r2SCAN+U gives MnWCl5 [P2] a calculated band gap of 3.75 eV. r2SCAN+rVV10 predicts that Ti2CF2 [P-3m1] has a density of 4.36 g/cm³, an energy above competing phases of -31 meV/atom, a cohesive energy of 6.30 eV/atom and a states at Fermi level of 0.39 per eV per atom. r²SCAN predicts that SrPt2Si2 [I4/mmm] has a volume of 18.6 Å³/atom. r2SCAN+rVV10 gives Cs2Po [P-62m] a calculated band gap of 1.58 eV.